Calculated properties

Crystal & Space group & Functional & Remark & Result \\
\hline
CuRb$_{2}$Cl$_{2}$Br$_{2}$ & No. 64 & PBEsol & other calculations of this phase find no net moment & magnetic moment 1.00 μB/formula unit \\
Li$_{2}$CaO$_{4}$ & No. 12 & r2SCAN+rVV10 & - & net moment 0.00 μB/formula unit \\
NiTi$_{2}$F$_{9}$ & No. 164 & r²SCAN & another spin order may be lower & magnetic moment per formula unit 3.0 μB \\
Au$_{3}$RuP$_{3}$ & No. 1 & r2SCAN+rVV10 & - & total magnetic moment 0.00 μB per formula unit \\
AlCoO$_{3}$ & No. 14 & r2SCAN+U & - & magnetic moment 0.00 μB per formula unit \\
InY$_{2}$Ca$_{4}$O$_{4}$ & No. 139 & r²SCAN & - & total spin moment per formula unit 0.00 μB \\
LiIr3 & Imm2 & r²SCAN & - & magnetic moment per formula unit 0.00 μB \\
Ta$_{2}$AgS$_{4}$ & No. 194 & r2SCAN+rVV10 & - & magnetic moment per formula unit 0.00 μB \\
Cu$_{3}$TeS$_{4}$ & No. 215 & PBE & - & net magnetic moment 0.00 μB per formula unit \\
rock-salt AgO & - & PBE & - & magnetic moment 0.00 μB per formula unit \\
V$_{2}$CrSe$_{6}$ & No. 12 & r2SCAN+rVV10 & - & net moment per formula unit 0.00 μB \\
HfS8TaV2 & No. 10 & LDA & another spin order may be lower & total spin moment per formula unit 2.39 μB \\